La2CBr2 (R-3m)
functional: r²SCAN+rVV10
energy of formation: -1.39 eV per atom

Hf3MoAs6 (Pmc21)
functional: r²SCAN+rVV10
energy of formation: -0.76 eV per atom

ordered In0.5Ga0.5S0.25Te0.75 (P3m1)
functional: r²SCAN+D3(BJ)
energy of formation: -0.49 eV per atom

Fe2NbSe3 (P21/m)
functional: r²SCAN+rVV10
energy of formation: -0.56 eV per atom

Ti2OSe2 (P63/m)
functional: HSE06+D3
energy of formation: -1.86 eV per atom

scandium tantalate (I-4m2)
functional: vdW-DF-cx
remark: doubtful: it includes the strain energy of another functional's geometry
energy of formation: -3.40 eV per atom

LiNi2 (Fd-3m)
functional: DFT-PBEsol
energy of formation: 0.01 eV per atom

BaPdIn (P-6m2)
functional: DFT (LDA)
energy of formation: -0.57 eV per atom